formula  space group  method  result
BaYCuTe3  P21/m, monoclinic  r2SCAN+rVV10  unit cell volume 387.6 Å³; number of atoms in the cell 12; volume per atom 32.30 Å³
BaCaZn2Sn2  Cm, monoclinic  PBEsol  unit cell volume (12 atoms) 315.8 Å³; volume per atom 26.32 Å³
B2 CoAl  Pm-3m  r2SCAN  unit cell volume 22.50 Å³; number of formula units Z 1; volume per atom 11.25 Å³
wolframite-type manganese tungstate  -  PBEsol  unit cell volume (12 atoms) 134.7 Å³
ZrTi3S4Se4  P3m1, trigonal  rev-vdW-DF2  unit cell volume 256.4 Å³; number of atoms in the cell 12
CsHSeO4 (cesium hydrogen selenate)  P21/c, monoclinic  r2SCAN  unit cell volume 494.8 Å³; number of atoms in the cell 28
InAl3P2As2  Pmm2, orthorhombic  r2SCAN  unit cell volume 183.0 Å³; number of atoms in the cell 8
Ta3Hf2W3  Immm  PET-OMat-S (machine-learned potential)  unit cell volume (Z = 2) 290.7 Å³